{"compound": "Cr2O5P", "space_group": "#15", "method": "r2SCAN+U", "cell volume [Å³]": 358.1, "number of atoms in the cell": 32}
{"compound": "Ge3O8Sn", "space_group": "#71", "method": "PET-OMat-S (machine-learned potential)", "cell volume [Å³]": 251.8, "number of formula units Z": 2}
{"compound": "Ti2V2C3", "space_group": "R3m", "method": "DFT-PBEsol", "cell volume (hexagonal axes, Z = 3) [Å³]": 217.6, "volume per atom [Å³]": 10.36}
{"compound": "AlMo3Ru4", "space_group": "#65", "method": "DFT-PBEsol", "cell volume (Z = 2) [Å³]": 224.7}
{"compound": "Ag4Ca4ClI3Te4", "space_group": "#8", "method": "r2SCAN+D3(BJ)", "cell volume [Å³]": 1003, "number of formula units Z": 2, "volume per atom [Å³]": 31.33}
{"compound": "1T-SSeSn", "method": "r2SCAN+rVV10", "cell volume [Å³]": 74.03, "number of formula units Z": 1}
{"compound": "eskolaite (chromic oxide)", "method": "DFT-PBE", "cell volume (hexagonal axes) [Å³]": 292.2, "number of atoms in the cell": 30}
{"compound": "AgMg2Pd", "space_group": "#225", "method": "MACE-MPA-0 (machine-learned potential)", "cell volume (16 atoms) [Å³]": 276.3, "volume per atom [Å³]": 17.27}
{"compound": "HfO2", "space_group": "P42/nmc", "method": "DFT-PBEsol", "cell volume (Z = 2) [Å³]": 64.74}
{"compound": "Lu2Ni3Ru", "space_group": "#166", "method": "DFT-PBEsol", "cell volume (hexagonal axes, Z = 3) [Å³]": 265.4, "volume per atom [Å³]": 14.74}
{"compound": "NaMoOF2", "space_group": "Imma", "method": "DFT-r2SCAN", "cell volume (Z = 4) [Å³]": 256.6, "volume per atom [Å³]": 12.83}
{"compound": "ThSe2", "space_group": "P4/n", "method": "rev-vdW-DF2", "cell volume (30 atoms) [Å³]": 808.8}
{"compound": "MoReSe4", "space_group": "#187", "method": "r2SCAN+D3(BJ)", "cell volume [Å³]": 123.0, "number of atoms in the cell": 6}
{"compound": "Al4Be2Co", "space_group": "#63", "method": "DFT-r2SCAN", "cell volume [Å³]": 369.9, "number of atoms in the cell": 28}
{"compound": "GaN2Sc", "space_group": "#166", "method": "DFT-PBEsol", "cell volume (hexagonal axes) [Å³]": 123.2, "number of formula units Z": 3, "volume per atom [Å³]": 10.27}
{"compound": "O14SnTa2Zr4", "space_group": "#15", "method": "DFT-r2SCAN", "cell volume (Z = 4) [Å³]": 1035}